DFT-r2SCAN predicts that orthorhombic MgZnHf4O10 (Amm2, #38) has a unit-cell volume of 421.4 Å³ and a number of formula units Z of 2.